| compound | space group | method | volume of the conventional unit cell (34 atoms) [Å³] | volume per atom [Å³] |
|---|---|---|---|---|
| PrRu4P12 | No. 204 | r2SCAN meta-GGA | 527.3 | 15.51 |